Calculated properties

Cs3PbCd2Br9 (P-3m1)
functional: r2SCAN+rVV10 shifted to the HSE06 gap
long-wavelength refractive index: 1.96
high-frequency dielectric constant: 3.85
index of refraction at 589 nm: 2.05
optical anisotropy Δn in the long-wavelength limit: 0.008
birefringence at 589 nm: 0.012
photon energy at which the direct absorption coefficient reaches 1 μm⁻¹: 3.35 eV